Simulation summary

PBEsol run on MgSc3Pd2, (110) thin film, ≈12 Å thick, Mg → Zn substitution at the outermost Mg sites finished: mean distance to the nearest neighbour = 2.752 Å, height between the outermost atoms = 9.463 Å, distance from a replaced site to the nearest atom of the rest of the film = 2.790 Å
r2SCAN run on Sc6Ir5Pt (Cmmm), (010) surface, 13.3 Å film finished: mean distance to the nearest neighbour = 2.745 Å, distance between the film's outermost nuclei = 11.41 Å, shortest distance between two atoms = 2.651 Å
r2SCAN run on (001)-oriented YPd2Ga surface (No. 62), 8.3-Å-thick slab finished: mean distance to the nearest neighbour = 2.619 Å, distance between the film's outermost nuclei = 7.335 Å, shortest distance between two atoms = 2.484 Å
HSE06 run on Mg2PbGePAs3 (No. 1), with the lattice vectors of Mg2SnPbPAs3 finished: mean distance to the nearest neighbour = 2.507 Å, mean distance from the Ge site to its 4 nearest neighbours = 2.452 Å
r2SCAN run on In3Al3As5Sb (No. 156), with the lattice vectors of In3Al3P5Sb finished: mean distance to the nearest neighbour = 2.474 Å, mean distance from the As site to its 4 nearest neighbours = 2.490 Å
r2SCAN run on SnGe3 (R-3), (11-20) surface, 5.2 Å film finished: mean distance to the nearest neighbour = 2.584 Å, distance between the film's outermost nuclei = 4.638 Å, shortest distance between two atoms = 2.458 Å
HSE06 run on Rb4RuO4 (No. 12), +2.25% shear deformation between [100] and [010] finished: mean distance to the nearest neighbour = 2.288 Å, shortest distance from Ru to its first shell of neighbours = 1.879 Å, longest distance from Ru to its first shell of neighbours = 1.881 Å
r2SCAN run on Pd3Mg7 (No. 229), with the lattice vectors of Pd3In7 finished: mean distance to the nearest neighbour = 2.782 Å, mean distance from the Mg site to its first shell of neighbours = 2.873 Å
r2SCAN run on Hg2ZnSeTe2 (No. 44), -3.6% [100] uniaxial strain, lateral dimensions fixed finished: mean distance to the nearest neighbour = 2.640 Å, shortest distance from Se to its first shell of neighbours = 2.484 Å, longest distance from Se to its first shell of neighbours = 2.674 Å
PBEsol run on Ni2Cl5F3 (No. 8), with the lattice vectors of Pd2Cl5F3 finished: mean distance to the nearest neighbour = 2.008 Å, mean distance from the Ni site to its first shell of neighbours = 2.103 Å
HSE06 run on (11-20)-oriented Ga2Al3PAs4 surface (No. 160), 8.0-Å-thick slab finished: mean distance to the nearest neighbour = 2.406 Å, distance between the film's outermost nuclei = 6.533 Å, shortest distance between two atoms = 2.322 Å
r2SCAN run on B2 RhAl (Pm-3m), +2% biaxial strain in the (110) plane, other dimensions held finished: mean distance to the nearest neighbour = 2.596 Å, shortest distance from Al to its first shell of neighbours = 2.596 Å, longest distance from Al to its first shell of neighbours = 2.630 Å